Simulation summary

When Mn (α, I-43m) is measured, the Sommerfeld coefficient is 13.8 mJ/(mol K²). We ran PBEsol+DMFT on Mn (space group Fm-3m) and found that its electronic heat capacity coefficient γ is 6.240 mJ/(mol K²).

We ran PBEsol+DMFT on MoCr₂W₂ZrN₆ (space group P312) and found that its electronic heat capacity coefficient γ is 22.73 mJ/(mol K²).

We ran PBEsol+DMFT on Pd₂Ir (space group I4/mmm) and found that its electronic heat capacity coefficient γ is 11.238 mJ/(mol K²).

We ran PBEsol+DMFT on Ni₂Zr₆ON (space group C2/m) and found that its electronic heat capacity coefficient γ is 13.98 mJ/(mol K²).

When VIr (space group Pm-3m) is calculated with PBEsol+DMFT, the electronic heat capacity coefficient γ is 22.30 mJ/(mol K²).

We ran PBEsol+DMFT on Al₂CuPt₂CoTa₂ (space group P4̄m2) and found that its electronic heat capacity coefficient γ is 28.896 mJ/(mol K²).

When InV₂O₆ (space group C2/m) (+2.25% biaxial strain in the (001) plane) is calculated with PBEsol+DMFT, the electronic heat capacity coefficient γ is 21.015 mJ/(mol K²).

We ran PBEsol+DMFT on the (110) surface plane of CuFeHf₂ (space group Fm3̄m) (6.7 Å film) and found that its electronic heat capacity coefficient γ is 8.424 mJ/(mol K²).

We ran PBEsol+DMFT on VMoAs2 (space group P-3m1) and found that its electronic heat capacity coefficient γ is 8.408 mJ/(mol K²).

We ran PBEsol+DMFT on InNiMg (space group I4mm) (on the lattice of MgPtIn) and found that its electronic heat capacity coefficient γ is 3.771 mJ/(mol K²).

We ran PBEsol+DMFT on CoNiAl2 (space group P4/mmm) (on the lattice of CoNiZn2) and found that its electronic heat capacity coefficient γ is 3.604 mJ/(mol K²).

When Co₂TiZr (space group P4/mmm) (P4/mmm order with 33% unlike pairs) is calculated with PBEsol+DMFT (remark: doubtful: the result may owe much to the strain of another method's geometry), the electronic heat capacity coefficient γ is 12.724 mJ/(mol K²).